According to r²SCAN, PtZn$_3$ (space group I4/mmm, No. 139) has a root mean square electron velocity on the Fermi surface of 1.07 ×10⁶ m/s, an Allen–Dynes logarithmically averaged phonon energy of 11 meV, an Allen–Dynes root-mean-square phonon frequency ω$_2$ of 13 meV, an EPC constant λ × second moment of the phonon energy ⟨ω²⟩ of 66 meV², a median phonon energy weighted by α²F(ω)/ω of 10 meV and a maximum phonon energy of 27 meV.
According to PBEsol + SOC, PdSbSe (space group P2$_1$3, No. 198) has a root mean square electron velocity on the Fermi surface of 0.43 ×10⁶ m/s, an Allen–Dynes logarithmically averaged phonon energy of 13 meV, an Allen–Dynes root-mean-square phonon frequency ω$_2$ of 16 meV, an EPC constant λ × second moment of the phonon energy ⟨ω²⟩ of 93 meV², a median phonon energy weighted by α²F(ω)/ω of 14 meV and a maximum phonon energy of 24 meV.
According to r²SCAN, C$_3$N$_2$Zr$_5$ (space group R$\bar{3}$m, No. 166) has a root mean square electron velocity on the Fermi surface of 0.88 ×10⁶ m/s, an Allen–Dynes logarithmically averaged phonon energy of 39 meV, an Allen–Dynes root-mean-square phonon frequency ω$_2$ of 48 meV, an EPC constant λ × second moment of the phonon energy ⟨ω²⟩ of 920 meV², a median phonon energy weighted by α²F(ω)/ω of 37 meV and a maximum phonon energy of 82 meV.
At the r²SCAN level, ZrNi4P2 (space group P42/mnm) shows a root mean square electron velocity on the Fermi surface of 0.24 ×10⁶ m/s, an Allen–Dynes logarithmically averaged phonon energy of 22 meV, an Allen–Dynes root-mean-square phonon frequency ω$_2$ of 26 meV, an EPC constant λ × second moment of the phonon energy ⟨ω²⟩ of 270 meV², a median phonon energy weighted by α²F(ω)/ω of 21 meV and a maximum phonon energy of 51 meV.
At the PBEsol + SOC level, BaSn$_2$Zn$_2$ (space group P4/nmm, No. 129) shows a root mean square electron velocity on the Fermi surface of 0.83 ×10⁶ m/s, an Allen–Dynes logarithmically averaged phonon energy of 8.3 meV, an Allen–Dynes root-mean-square phonon frequency ω$_2$ of 11 meV, an EPC constant λ × second moment of the phonon energy ⟨ω²⟩ of 56 meV², a median phonon energy weighted by α²F(ω)/ω of 8.6 meV and a maximum phonon energy of 24 meV.
At the PBEsol + SOC level, LaHf2Ir2 (space group I4/mmm) shows a root mean square electron velocity on the Fermi surface of 0.33 ×10⁶ m/s, an Allen–Dynes logarithmically averaged phonon energy of 9.5 meV, an Allen–Dynes root-mean-square phonon frequency ω$_2$ of 12 meV, an EPC constant λ × second moment of the phonon energy ⟨ω²⟩ of 75 meV², a median phonon energy weighted by α²F(ω)/ω of 9.6 meV and a maximum phonon energy of 24 meV.